First-principles data

LiSr6La2V3O16 (#8)
functional: r²SCAN+U
total spin moment: 0.00 μB per formula unit

ZnBe2Se3 (#5)
functional: r²SCAN+rVV10
magnetic moment per formula unit: 0.00 μB

BiRuO5 (#1)
functional: r²SCAN+rVV10
magnetic moment per formula unit: 0.00 μB

Fe4CoGe2 (#166)
functional: r²SCAN
magnetic moment: 9.96 μB per formula unit